Task: estimate the DFT-r2SCAN result for zirconium titanium tin oxide (Zr2TiSnO8) (P2, No. 3) (remark: signs depend on the cell's orientation).
Answer: 22 component of the linear electro-optic tensor r -6.11 pm/V, 43 component of the linear electro-optic tensor r -3.04 pm/V, 32 component of the linear electro-optic tensor r -2.43 pm/V, 61 component of the linear electro-optic tensor r -2.13 pm/V, 12 component of the linear electro-optic tensor r -1.75 pm/V and 41 component of the linear electro-optic tensor r -0.45 pm/V